Calculated properties

MACE-MPA-0 (machine-learned potential) predicts that rhombohedral gadolinium indate in R-3c, No. 167 has a lowest optical phonon frequency at Γ (imaginary shown as negative) of -163.4 cm⁻¹.

DFT-HSE06 gives the O 1s core level of Ca6SnO8 in Fm-3m a binding energy with respect to the top of the valence band of 525.99 eV.

r2SCAN+D3(BJ) predicts that CuAsSe2 in Pnma has an electron band mass of 0.31 m_0.

DFT-r2SCAN predicts that tetragonal In2MgGe in P4/mmm, No. 123 has an electric field gradient (EFG) V_zz at magnesium nuclei of 0.11 ×10²¹ V/m², an EFG asymmetry parameter η at the Mg site of 0.00, a size of the Mg NMR quadrupolar coupling C_Q of 0.537 MHz, a highest pure quadrupole resonance frequency of magnesium of 0.161 MHz, an electric field gradient (EFG) V_zz at indium nuclei of -3.29 ×10²¹ V/m² and an EFG asymmetry parameter η at the In site of 0.13.

DFT-r2SCAN gives SrErCuS3 in Cmcm a static ε_r of 14.5.

DFT-r2SCAN predicts that orthorhombic SnIn5Pd6 in Cmmm, No. 65 has a density of states at the Fermi level of 0.32 per eV per atom.

DFT-r2SCAN predicts that rhombohedral Zn4CdSe4Te in R3m, No. 160 (under 1 GPa) has an a of 4.089 Å, a c lattice constant of 50.88 Å, a calculated density of 5.528 g/cm³, a mean NN distance of 2.483 Å, a shortest center-to-vertex distance in the Te coordination polyhedron of 2.614 Å and a maximum first-shell Te–neighbour separation r_max of 2.728 Å.

r2SCAN+rVV10 gives tetragonal NdCeO2Br2 in P4mm, No. 99 (remark: 4f levels left out) a ΔE_hull of 0.0 meV per atom, a calculated density of 6.43 g/cm³ and a M_tot (excl. Nd 4f) of 1 μB per formula unit.

r2SCAN+rVV10 predicts that monoclinic InCs6Sb3 in P2_1/m, No. 11 has a shear elastic modulus of 8 GPa and a Young's modulus E of 20 GPa.

r2SCAN+rVV10 gives KCuScCl6 in C2 a m_e* at 7° from [101] of 6.2 m_0, an effective mass of electrons along the crystallographic b axis of 7.7 m_0 and a m_e* at 7° from [10−1] of 19 m_0.

r2SCAN+rVV10 gives orthorhombic Bi3Mg in Imm2, No. 44 a Bi 6s PDOS at E_F (states/eV/Bi atom) of 0.027 and a Bi 6p PDOS at E_F (states/eV/Bi atom) of 0.75.

r2SCAN+rVV10 shifted to the HSE06 gap predicts that monoclinic RhCsP2S7 in C2, No. 5 has a calculated absorption onset relative to the band gap of 0.14 eV, a direct absorption onset at α = 10 μm⁻¹ of 3.37 eV, a direct absorption coefficient at 589 nm of 0.00 per μm and an ideal solar cell efficiency η (thickness L = 0.5 μm, direct absorption) of 8.0 %.

r2SCAN+rVV10 predicts that tetragonal SnNaSbBr6 in P4_2nm, No. 102 has an average Bader charge of Na of 0.88 e, an average Bader charge of Sn of 1.23 e, an average Bader charge of Sb of 1.45 e and an average Bader charge of Br of -0.59 e.

r2SCAN and r2SCAN+rVV10 predicts that monoclinic SnLa2Se4 in C2/m, No. 12 has an optical dielectric constant of 8.25, an ε_ion of 51.7, a real part of the refractive index of 2.87, a birefringence Δn of 0.263, a below-bandgap Fresnel reflectance of 0.234 and a clamped-ion polarisability of 37.9 Å³ per formula unit.

DFT-r2SCAN gives tetragonal dilithium cyanamide in I4/mmm, No. 139 a Fröhlich coupling constant α for electrons of 2.11, a stabilisation energy of the electron polaron of 185 meV, an electron polaron effective mass of 1.2 m_0, a Fröhlich electron-phonon coupling parameter for holes of 3.05, a h⁺ polaron binding energy of 256 meV and a hole polaron effective mass of 2.9 m_0.

r2SCAN+U gives trigonal PuScNaCl6 in P-31c, No. 163 a cell volume per atom of 27.3 Å³/atom.